Calculated properties

When LaMnPdSi2 (space group I-4m2, no. 119) is calculated with r2SCAN, the spectral reflectance R(λ) at 450 nm is 47 %, the spectral reflectance R(λ) at 550 nm is 49 %, the spectral reflectance R(λ) at 633 nm is 47 % and the spectral reflectance R(λ) at 650 nm is 47 %.
We ran rVV10 on TaZr3 (space group Pmm2, no. 25) and found that its density of states within about 0.2 eV of the Fermi energy is 1.126 states/eV per atom and its Fermi-surface average of vF is 3.398 10⁵ m/s.